When Fe_Mo (next to 2 S and 4 Se) in ordered MoS1.5Se0.5 (Imm2, no. 44) (sublattice concentration 1/8) is calculated with r2SCAN+rVV10, the theoretical gap between filled and empty levels is 0.000 eV.
When ordered Ge0.4375Si0.5625 (P3m1, no. 156) is calculated with PBE, the theoretical gap between filled and empty levels is 0.091 eV and the theoretical widest gap near the Fermi level is 0.214 eV.